Simulation summary

Ti (P6/mmm), shear strain of +1.2% between the [11-20] and [1-100] directions by rVV10 => density of states N(E) averaged over approximately E_F ± 0.2 eV 1.035 states/eV per atom, average band velocity magnitude at E_F 2.156 10⁵ m/s
Lu6CdSnO12 (R3) by HSE06 => theoretical band gap in the presence of spin-orbit coupling 4.78 eV, ρ 9.10 g cm⁻³, energy above the convex hull of competing phases 50 meV per atom